AgMg2InSe4 in I-42m
functional: r²SCAN+rVV10
11 component of the elastic stiffness tensor in Voigt notation: 64.3 GPa
12 component of the elastic stiffness tensor in Voigt notation: 47.3 GPa
13 component of the elastic stiffness tensor in Voigt notation: 46.2 GPa
33 component of the elastic stiffness tensor in Voigt notation: 60.2 GPa
44 component of the elastic stiffness tensor in Voigt notation: 21.1 GPa
66 component of the elastic stiffness tensor in Voigt notation: 22.0 GPa

La4Pd2N in C2/m
functional: DFT (r2SCAN)
mean Bader basin volume V_Bader of La: 25.3 Å3
mean Bader basin volume V_Bader of Pd: 29.9 Å3
mean Bader basin volume V_Bader of N: 15.8 Å3

Au3Sn4 in C2/m
functional: DFT (PBEsol)
formation energy per atom: -0.19 eV per atom

MnPdO4 in C2/m
functional: r²SCAN+U+rVV10
incompressibility: 78 GPa

ErMnGe in Pnma
functional: DFT (r2SCAN)
remark: metallic, and in good metals electrons carry most of the heat
Pugh's ratio B/G: 1.54
longitudinal sound velocity: 4.35 km/s
transverse elastic wave velocity vt: 2.57 km/s
average sound speed v_avg: 2.85 km/s
θD: 316 K
minimal lattice thermal conductivity (k_min): 0.73 W m-1 K-1

Sc2PdPtBiSb in I212121
functional: hybrid DFT (HSE06)
computed band gap: 0.42 eV

ordered Mg0.25Zn0.75Te in P-4m2
functional: DFT (r2SCAN)
volume: 29.8 Å³/atom

Na6PdF12 in P-1
functional: r²SCAN shifted to the HSE06 gap
long-wavelength refractive index: 1.70
clamped-ion dielectric permittivity ε(∞): 2.88
index of refraction n for 589 nm light: 2.31
birefringence in the long-wavelength limit: 0.512
double refraction for 589 nm light: 1.786
optical absorption edge at 1 μm⁻¹ (direct transitions only): 2.17 eV

Na2Mg2Zr8In3N4 in P3m1
functional: DFT (r2SCAN)
density: 5.54 g/cm³
decomposition energy ΔEd (compound minus competing phases): 38 meV per atom
cohesive energy Ec: 5.04 eV per atom
DOS at the Fermi level: 0.43 per eV per atom

PdSn in P63/mmc
functional: DFT (r2SCAN)
per-atom electron population of the occupied Pd(4d) states: 9.3
band center ε_4d − EF of occupied Pd states: -3.56 eV
per-atom electron population of the occupied Sn(5s) states: 1.5
band center ε_5s − EF of occupied Sn states: -7.37 eV
per-atom electron population of the occupied Sn(5p) states: 2.5
band center ε_5p − EF of occupied Sn states: -3.15 eV

V5Mo2Rh in I4/mmm
functional: DFT (r2SCAN)
ε2 at 0.5 eV excluding the intraband (Drude) term: 109
ε2 at 0.75 eV excluding the intraband (Drude) term: 81
ε2 at 1 eV excluding the intraband (Drude) term: 58
ε2 at 1.25 eV excluding the intraband (Drude) term: 50
ε2 at 1.5 eV excluding the intraband (Drude) term: 41
ε2 at 2 eV excluding the intraband (Drude) term: 29

Rb2Ca2AsP in P4mm
functional: r²SCAN+rVV10
electric field gradient Vzz at Ca: 2.27 ×10²¹ V/m²
EFG asymmetry parameter η at the Ca site: 0.36
magnitude of e²qQ/h at the Ca site: 2.24 MHz
max. NQR freq. (Ca): 0.473 MHz
electric field gradient Vzz at As: 3.43 ×10²¹ V/m²
EFG asymmetry parameter η at the As site: 0.00

Ho4FeGa12 in Im-3m
functional: DFT (r2SCAN)
11 component of the elastic stiffness tensor in Voigt notation: 162 GPa
12 component of the elastic stiffness tensor in Voigt notation: 47.1 GPa
44 component of the elastic stiffness tensor in Voigt notation: 55.2 GPa

CaLaNiAu in Amm2
functional: DFT (r2SCAN)
Re εr at 633 nm wavelength: -4.5
imaginary part of the dielectric constant at a wavelength of 633 nm: 16

AsSbSeTe2, isolated sheet
functional: DFT (r2SCAN)
remark: doubtful
conduction band minimum below the vacuum level: 4.93 eV

Y2IrZn in Fm-3m
functional: DFT (r2SCAN)
D(EF): 0.50 per eV per atom

Mg2ZrZn in Pmma
functional: DFT (r2SCAN)
average Mg Bader charge: 0.96 e
average Zr Bader charge: 0.16 e
average Zn Bader charge: -2.08 e

C17H15ClO5 in P-1
functional: r²SCAN+rVV10
convex hull distance ΔE_hull: 249 meV per atom
cohesive energy Ec: 5.03 eV per atom
density: 1.54 g/cm³

Nb2VFe in P4/mmm
functional: DFT (r2SCAN)
μ_0M_s: 0.075 T
electron spin polarisation at εF: 15 %

BaSr3Cl4Br4 in I4mm
functional: DFT (r2SCAN)
direction-averaged optical dielectric constant: 2.945
mean long-wavelength refractive index: 1.716
birefringence (ne − no): -0.008

PtZn7 in Fm-3m
functional: DFT (PBEsol)
formation energy per atom: -0.16 eV per atom

V2Ni9As in P4/mmm
functional: DFT (r2SCAN)
free-carrier plasma frequency: 2.41 eV
square root of the mean-square Fermi velocity: 1.70 ×10⁵ m/s
ρλ: 16.6 ×10⁻¹⁶ Ω m²
min. plasma freq.: 1.73 eV
largest principal plasma frequency: 2.68 eV
ρλ along the most favorable axis: 13.0 ×10⁻¹⁶ Ω m²

KRb2Cu3AsP in R3m
functional: N12
hole effective mass mh* harmonically averaged over directions: 1.139 m_0
E_mix (ref. KRb2Cu3P2 and KRb2Cu3As2, both R-3m): 0.687 meV per atom

Pd6NiSn in P4/mmm
functional: DFT (PBEsol)
formation energy per atom: -0.23 eV per atom